Computed values

Al7Ti2 (Fmmm, orthorhombic); PET-OMat-S (machine-learned potential); cell volume: 583.4 Å³; number of formula units Z: 4
ZnGeAs2 (Ama2); SevenNet-l3i5 (machine-learned potential); cell volume (32 atoms): 758.1 Å³